With r2SCAN shifted to the HSE06 gap, we obtain for tetragonal ReGaGe in I4mm, #107 a calculated absorption onset relative to the band gap of 0.49 eV, an E_onset (direct absorption, α = 10/μm) of 1.85 eV, a linear absorption coefficient (direct transitions, 589 nm) of 15 per μm and an ideal solar cell efficiency for a 0.5 μm thick absorber with direct absorption only of 8.3 %.

Calculations on hexagonal TiCrGaC in P-6m2, #187 with r²SCAN yield an ε_1 at 633 nm of 6.5 and an imaginary part of the dielectric constant at a wavelength of 633 nm of 23.

With r2SCAN with HSE06 band edges, we obtain for silicon-site phosphorus in tetragonal SrMg3SiN4 in I41/a, #88 (in the growth that favours it most) a charge-state +1 formation energy (E_F at the VB maximum) of -2.16 eV, a charge-state 0 formation energy (E_F at the VB maximum) of 1.26 eV and a charge-state -1 formation energy (E_F at the VB maximum) of 5.01 eV.

With PET-OMat-S (machine-learned potential), we obtain for tetragonal NiCo2Ga3 in P4/mmm, #123 a bulk modulus B_0 of 164 GPa.